YNiSb (F-43m), (110) surface, ending in YNiSb over YNiSb, from the bulk band edges; r2SCAN meta-GGA; surface electron affinity χ: 3.27 eV
(0 1 0)-oriented BaMo<sub>2</sub>F<sub>8</sub> surface (Immm, orthorhombic), film thickness 12.5 Å; r2SCAN+D3(BJ) (remark: not the ground state); surface electron affinity χ: 3.48 eV
Ca2GaMoO6 (P21/c), (001) surface, ending in half a plane of Ca2O2 over 2 O, from the bulk band edges; HSE06 hybrid DFT; surface electron affinity χ: 1.34 eV
(1 0 -1)-oriented Sn<sub>4</sub>Se<sub>3</sub>S surface (Pm, monoclinic), terminated by Sn over Sn and Se, from the bulk band edges; r2SCAN+rVV10; surface electron affinity χ: 3.82 eV
(0 0 1)-oriented BeZnSn<sub>2</sub>As<sub>4</sub> surface (I-42m, tetragonal), terminated by a half-occupied layer of BeZn over 2 As, from the bulk band edges; r2SCAN meta-GGA; surface electron affinity χ: 4.76 eV
AgAlTeSe (I212121), (101) surface, ending in Ag over Se, from the bulk band edges; HSE06 hybrid DFT; surface electron affinity χ: 3.87 eV
TiO(SO<sub>4</sub>) (Pnma, orthorhombic), (1 0 1) facet, terminated by O over 2 O and S, from the bulk band edges; r2SCAN meta-GGA; surface electron affinity χ: 6.39 eV
(1 1 0)-oriented LaY<sub>3</sub>O<sub>6</sub> surface (Ia-3, cubic), terminated by O over YO, O and 2 La, from the bulk band edges; r2SCAN meta-GGA; surface electron affinity χ: 0.05 eV
Hf<sub>2</sub>ZrSe<sub>4</sub>Te<sub>2</sub> (Cm, monoclinic), sheet, layer count 1; HSE06+D3; surface electron affinity χ: 4.76 eV
(0 0 1)-oriented CuWO<sub>4</sub> surface (P-1, triclinic), terminated by a half-occupied layer of O over WO<sub>2</sub>, from the bulk band edges; r2SCAN meta-GGA; surface electron affinity χ: 6.41 eV
CsNiI3 (P63/mmc), (10-10) surface, 20.5 Å film; r2SCAN+rVV10 (remark: not the ground state); surface electron affinity χ: 3.69 eV
(1 0 1)-oriented Gd<sub>2</sub>OSe<sub>2</sub> surface (Pnma, orthorhombic), terminated by Se (out of GdSe<sub>2</sub>) over GdSe (out of GdSe<sub>2</sub>) and GdSe, from the bulk band edges; r2SCAN meta-GGA; surface electron affinity χ: 4.08 eV